Computed values

orthorhombic Sc2YTe in Cmcm was studied in r²SCAN+rVV10, where its cell volume V equals 405.6 Å³ and its number of formula units Z equals 4. Within DFT (r2SCAN), rhombohedral ordered Cd0.2Hg0.6Zn0.2Se in R3m is found to have a cell volume (hexagonal axes, 30 atoms) of 840.0 Å³. Li2ZrTeO6 in R3 was studied in hybrid DFT (HSE06), where its unit cell volume (hexagonal axes) equals 319.5 Å³ and its number of formula units Z equals 3. rhombohedral GaAlLa2O6 in R-3 was studied in SevenNet-l3i5 (machine-learned potential), where its volume of the unit cell (hexagonal axes) equals 349.3 Å³, its number of formula units Z equals 3 and its volume per atom equals 11.64 Å³. Within hybrid DFT (HSE06), KRbTeSe in P3m1 is found to have a cell volume V of 165.7 Å³, a number of formula units Z of 1 and a volume per atom of 41.41 Å³. FeOCl-type titanium nitride bromide was studied in vdW-DF3-opt2, where its volume of the conventional unit cell (Z = 2) equals 108.9 Å³. Within rVV10, rhombohedral Pb3Sb2S4Te2 in R-3m is found to have a cell volume (hexagonal axes, Z = 3) of 958.8 Å³. Within DFT-PBEsol, PbHgS2 in R-3m is found to have a volume of the unit cell (hexagonal axes, Z = 3) of 273.9 Å³. orthorhombic Fe2BaS3 in Cmcm was studied in DFT-PBEsol, where its unit cell volume (24 atoms) equals 454.0 Å³ and its volume per atom equals 18.92 Å³. Within PBEsol+D3(BJ), monoclinic AlIn4SbPAs5 in Cm is found to have a unit cell volume of 642.0 Å³ and a number of formula units Z of 2. fcc calcium was studied in DFT (r2SCAN), where its cell volume V equals 172.5 Å³ and its number of atoms in the cell equals 4. Within r²SCAN+rVV10, orthorhombic Pd5Hf in Cmmm is found to have a unit cell volume of 184.2 Å³ and a number of atoms in the cell of 12. cubic InTi3B in Pm-3m was studied in PET-OMat-S (machine-learned potential), where its cell volume (Z = 1) equals 81.33 Å³ and its volume per atom equals 16.27 Å³. Within DFT-PBEsol, orthorhombic ruthenium disulphide (RuS2) in Pnnm is found to have a unit cell volume of 89.89 Å³, a number of atoms in the cell of 6 and a volume per atom of 14.98 Å³. Within LAK, cubic silver(I) arsenate (Ag3AsO4) in P-43n is found to have a unit-cell volume (16 atoms) of 244.8 Å³. Within DFT (r2SCAN), MgMnW3N5 in Cm is found to have a unit-cell volume (20 atoms) of 204.0 Å³. Within r²SCAN+rVV10, tetragonal Al2NP in P-4m2 is found to have a unit cell volume (Z = 1) of 58.78 Å³ and a volume per atom of 14.70 Å³. Within DFT (r2SCAN), monoclinic Ru3MnSi4 in P2_1 is found to have a unit cell volume (16 atoms) of 205.8 Å³ and a volume per atom of 12.86 Å³. orthorhombic IrMg2Ca in Cmcm was studied in DFT (r2SCAN), where its unit cell volume equals 352.3 Å³ and its number of formula units Z equals 4. calcite calcium carbonate was studied in revTPSS, where its cell volume V (hexagonal axes) equals 374.4 Å³, its number of formula units Z equals 6 and its volume per atom equals 12.48 Å³. monoclinic NbOBrI2 in C2/m was studied in SevenNet-l3i5+D3(BJ) (machine-learned potential), where its conventional cell volume (Z = 4) equals 581.2 Å³. Within PET-OMAD-S+D3(BJ) (machine-learned potential), hexagonal Ca3Sr3As4Sb2 in P-62m is found to have a unit cell volume (12 atoms) of 340.0 Å³ and a volume per atom of 28.33 Å³. tetragonal Mg3Sr2As2O2 in I4/mmm was studied in MACE-MPA-0 (machine-learned potential), where its volume of the unit cell equals 334.2 Å³ and its number of formula units Z equals 2. Within r²SCAN+rVV10, SrCaSc2P2O2 in Pm is found to have a unit cell volume of 179.0 Å³, a number of formula units Z of 1 and a volume per atom of 22.37 Å³.